Compound	Space group	Method	Remark	Pugh's ratio B/G	Speed of longitudinal sound waves [km s⁻¹]	Sound velocity vT (shear mode) [km s⁻¹]	Average elastic wave velocity vm [km s⁻¹]	Debye temperature [K]	Minimum lattice thermal conductivity [W m⁻¹ K⁻¹]
C20H12CuN2O4	C2/c	r2SCAN+rVV10	-	3.99	4.52	1.96	2.21	296	0.95
Ag9In4	P-43m	DFT-r2SCAN	metallic, and in good metals electrons carry most of the heat	2.33	3.79	1.98	2.22	248	0.61
C11H10Cl2CuIN2S2	#2	r2SCAN+rVV10	-	2.65	2.93	1.47	1.65	205	0.57
Zr4PdAu	#123	DFT-r2SCAN	metallic, and in good metals electrons carry most of the heat	2.71	4.62	2.29	2.58	280	0.68